crystal; space group; system; theory; result
LaCu2Ga; P63/mmc; -; r²SCAN; "La 5d projected DOS at the Fermi level (states/eV per La atom) 1.46; La 4f projected DOS at the Fermi level (states/eV per La atom) 0.11; Cu 3d projected DOS at the Fermi level (states/eV per Cu atom) 0.15; Ga 4s projected DOS at the Fermi level (states/eV per Ga atom) 0.026; Ga 4p projected DOS at the Fermi level (states/eV per Ga atom) 0.77"
filled skutterudite ThRu4P12(110) slab; -; terminated by half a layer of P, with Ru2P2 beneath, from the bulk band edges; r²SCAN; surface EA 4.25 eV
KTl2TaSe4; I-42m, #121; V_Se^0, supercell of 32 atoms; HSE; "calculated largest Eg near the Fermi energy 1.703 eV; calculated highest occupied to lowest unoccupied eigenvalue gap 1.065 eV"
BaCrSn2F8; P-1, #2; -; r²SCAN+U+rVV10; calculated VBM–CBM gap 2.68 eV